DFT results

Formula; Symmetry; Case; Theory; Remark; Result
Sr₂CdF₆; Cmce; -; DFT-HSE06; -; calculated minimum direct energy gap 6.720 eV
PbNi₂F₆; P3̄1m; -; r2SCAN+U; -; "EFG Vzz (Pb) -7.41 ×10²¹ V/m²; quadrupole asymmetry parameter for lead 0.00; EFG Vzz (Ni) 0.32 ×10²¹ V/m²; quadrupole asymmetry parameter for nickel 0.00; magnitude of e²qQ/h at the Ni site 1.24 MHz; maximum nickel nuclear quadrupole resonance (NQR) frequency 0.620 MHz"
Ba₃CrPu₂O₉; P3̄m1; -; DFT-r2SCAN; -; site-resolved magnetic moment (Cr) -2.40 μ_B
MgFe₂As₂; P2/c; -; DFT-r2SCAN; -; bulk modulus 75 GPa
β-V₂N; -; -; DFT-r2SCAN; -; "α²F-weighted log-average phonon energy from r2SCAN 27.4 meV; clean-limit London penetration depth (r2SCAN) 67 nm; r2SCAN superconducting coherence length in the clean limit 252 nm; spread of SC gap Δ(k) over the FS, r2SCAN 72 %; λ⟨ω²⟩ (r2SCAN) 500 meV²"
Ca₂Ta₂O₇; Cmc2₁; hole transport; HSE06 + spin-orbit coupling; -; "(S²σ/τ)_max at room temperature 13 ×10¹⁰ W/(m K² s); (S²σ/τ)_max at T = 600 K 21 ×10¹⁰ W/(m K² s); (S²σ/τ)_max at T = 900 K 26 ×10¹⁰ W/(m K² s)"
Ta₄GaSi; I422; -; DFT-r2SCAN; -; ΔEf -0.5 eV atom⁻¹
AlN; -; Sn diffusing interstitially, net charge +4; CCSD(T) embedded in RPA+; "r2SCAN's barrier changed by -0.40 eV from the smaller supercell to the larger, so it may not be converged in the cell's size; In r2SCAN a form with the displaced host atom further from the guest, or the host further rearranged, lies up to 0.5 eV below the lowest compact form; this method missed its lab check"; diffusion barrier in the (0 0 1) plane 2.79 eV
KIrS₂; R3̄m; -; r2SCAN shifted to the HSE06 gap; -; "long-wavelength limit of the optical refractive index n∞ 2.73; high-frequency dielectric constant 7.43; refractive index at a wavelength of 589 nm 2.99; zero-frequency electronic birefringence Δn(0) 0.530; optical anisotropy Δn (589 nm) 0.691; lowest photon energy with direct absorption coefficient α_dir ≥ 1 μm⁻¹ 2.52 eV"
1T-NbS₂; P3̄m1; O_S, site fraction 1/18; rVV10; -; density of states within about 0.4 eV of the Fermi energy 0.509 states/eV per atom
Dy₂MgTiO₆; P2₁/c; neutral V_O, in the oxygen-rich limit; DFT-r2SCAN; -; defect formation enthalpy ΔHf 6.7 eV
Rb2Li2CeSe4; C2/m; -; r2SCAN+rVV10; -; "average QTAIM charge of Rb 0.80 e; average QTAIM charge of Li 0.87 e; average QTAIM charge of Ce 1.85 e; average QTAIM charge of Se -1.30 e"
KLiSe; P4/nmm; -; DFT-HSE06; -; calculated VBM–CBM gap 3.5 eV
Cd₃Hg₂ZnTe₆; P3m1; ε_biax = +0.8% in the (0001) plane; DFT-PBEsol; -; average volume per atom 33 Å3/atom
TlIn2IO8; Cmmm; -; DFT-r2SCAN; -; "energy above hull (E_hull) 5 meV per atom; cohesive energy per atom 3.61 eV atom⁻¹; density 7.40 g cm⁻³; DFT+SOC formation energy -1.017 eV atom⁻¹"
V₃Se; I4̄2m; -; DFT-r2SCAN; -; density of states within about 0.4 eV of the Fermi energy 0.845 states/eV per atom